Calculated properties

compound & symmetry & system & theory & result & experiment \\
\hline
LiHf2AsS3 & P-1, triclinic & no spin & r²SCAN & density ρ 5.90 g/cc; energy of cohesion 5.25 eV/atom & - \\
LuTcB4 & Cmmm, orthorhombic & - & r²SCAN & density ρ 8.78 g/cc; energy relative to competing phases 5 meV atom⁻¹; energy of cohesion 6.56 eV/atom; DOS at EF 0.30 per eV per atom & - \\
PbP2O6 & P-1, triclinic & - & r²SCAN+rVV10 & density ρ 4.86 g/cc; energy relative to competing phases 33 meV atom⁻¹; energy of cohesion 5.22 eV/atom & PbP2O6 (amorphous): density 5 g/cm³ (melt-quenched glass) \\
strontium fluoride iodide & Pnma, orthorhombic & - & r²SCAN & density ρ 4.58 g/cc; energy relative to competing phases 46 meV atom⁻¹; energy of cohesion 4.41 eV/atom & - \\